Simulation summary

TiTaO₄ (#109) was studied in r²SCAN+U, where its absolute ratio of negative- to positive-Grüneisen mode contributions to thermal expansion at room temperature, calculated with r²SCAN+U equals 13 % and its r2SCAN+U full-QHA orientation-averaged linear expansion coefficient αL(300 K) equals 3.4 10⁻⁶/K.